First-principles data

Calculations on hexagonal ordered La3In0.5Ga0.5 (P-6m2, #187) (at 3 GPa) with HSE06 yield a density of states within about 0.2 eV of the Fermi energy of 0.875 states/eV per atom.